First-principles data

crystal & space group & theory & shear modulus [GPa] & Young's modulus [GPa] & Poisson ratio & density [g/cm³] & hydrostatic bulk modulus [GPa] & universal anisotropy index \\
\hline
TmCr4Al8 & I4/mmm & r²SCAN & 86.5 & 201 & 0.16 & 4.72 & 98.4 & 0.07 \\